Simulation summary

[r2SCAN+U] BaCu3O4 (space group #65): net magnetic moment = 0.00 μB/formula unit
[r2SCAN] Sc3B3NH (space group #166): total spin moment = 0.00 μB/formula unit
[PBE+U] La2FeO4 (space group #64): magnetic moment = 0.00 μB/formula unit
[r2SCAN+U+rVV10] NiSe2O7 (space group #4): net magnetic moment = 0.00 μB per formula unit